DFT results

When MoNb6Ta5 (Cmmm) is calculated with DFT-r2SCAN, the unscreened plasma frequency is 6.66 eV, the rms Fermi velocity ⟨v_F²⟩^(1/2) is 4.96 ×10⁵ m/s, the resistivity–mean free path product (ρλ) is 5.93 ×10⁻¹⁶ Ω m², the min. plasma freq. is 6.02 eV, the max. plasma freq. is 7.71 eV and the resistivity × MFP along the best axis is 4.52 ×10⁻¹⁶ Ω m².